diamond cubic Si, S$_{Si}$–Ge$_{Si}$ / hybrid DFT (HSE06) (remark: shallow levels aren't counted) / most positive stable charge state: 2 e / lowest stable net charge: 0 e
TiNbN2 (P63/mmc) / DFT (r2SCAN) / rigidity modulus: 182 GPa / Young's modulus (Y): 455 GPa
Fe$_3$Co (Cmcm), (010) surface, Fe$_3$Co-terminated, with Fe$_3$Co beneath / DFT (r2SCAN) / change in distance of the outermost Co atoms from the slab midplane on relaxation: -0.10 angstrom
W$_2$Pt$_4$Ni$_3$ (C2/m), ε_[100] = +1.2%, uniaxial / DFT-PBEsol / calculated energy band gap: 0.00 eV
KFeO$_6$I (P312), at 5 GPa / vdW-DF-C09 (remark: doubtful: the gap is so narrow that the bands may be crossed or inverted) / calculated energy band gap: 0.07 eV
Mn$_4$(P$_4$O$_{13}$)(PO$_4$)(P$_2$O$_7$) (P$\bar{1}$) / r2SCAN+U / m$_e$* (5° from [111]): 2.9 m₀ / m$_e$* (4° from [10$\bar{1}$]): 13 m₀ / m$_e$* (9° from [1$\bar{1}$1]): 32 m₀
Ti$_2$MnCoRh$_2$Ga$_2$ (P$\bar{4}$m2) / DFT (r2SCAN) / principal EFG component V$_{zz}$ at the Ga site: -0.86 ×10²¹ V/m² / EFG asymmetry (Ga): 0.08 / Ga quadrupolar coupling magnitude: 3.57 MHz / highest NQR transition frequency for Ga: 1.79 MHz
TbBi$_2$O$_4$Br (P4/mmm), Pb$_{Bi}$ / r2SCAN with HSE06 band edges (remark: 4f levels left out) / ε(0/-1) − E$_v$: 0.68 eV / E$_c$ − ε(0/-1): 1.59 eV
ordered In$_{0.25}$Al$_{0.75}$Sb (P$\bar{4}$3m) / mBEEF / average volume per atom: 30.7 Å3/atom
Ba$_2$V$_2$O$_7$ (C2/m), hole carriers / r2SCAN+SOC / thermopower S with 1e+18 carriers/cm³ at 600 K: 787 uV/K / thermopower S with 1e+19 carriers/cm³ at 600 K: 588 uV/K / thermopower S with 1e+20 carriers/cm³ at 600 K: 391 uV/K / thermopower S with 1e+21 carriers/cm³ at 600 K: 198 uV/K
CsRbCd2F6 (P4/mmm) / DFT (r2SCAN) / calculated minimum direct energy gap: 5.46 eV
Ca$_2$MgRuO$_6$ (P2$_1$/c), at T = 600 K / DFT (r2SCAN) / median phonon MFP for thermal transport: 13 nm / median group velocity of heat-carrying phonons: 3.7 km/s / median lifetime of heat-carrying phonons: 3.3 ps
Rh (Fm$\bar{3}$m) / DFT (r2SCAN) / ε$_2$^inter(0.5 eV): 80 / ε$_2$^inter(0.75 eV): 60 / ε$_2$^inter(1 eV): 58 / ε$_2$^inter(1.25 eV): 54 / ε$_2$^inter(1.5 eV): 48 / ε$_2$^inter(2 eV): 30
Pd$_5$Au (C2/m) / DFT (r2SCAN) / Au local moment: 0.06 Bohr magnetons
RbAgPdCl$_6$ (P312) / r2SCAN+rVV10 shifted to the HSE06 gap / direct absorption onset at α = 10 μm⁻¹: 1.84 eV / ideal solar conversion efficiency of a 0.5 micron thick PV cell without phonon-assisted absorption: 14.8 %
Fe$_{72}$Ti$_9$B$_{19}$ amorphous alloy / DFT (r2SCAN) (remark: a learned potential made the glass) / phonon heat capacity C$_v$(500 K) in the harmonic approximation: 0.504 J g⁻¹ K⁻¹ / phonon heat capacity C$_v$(600 K) in the harmonic approximation: 0.513 J g⁻¹ K⁻¹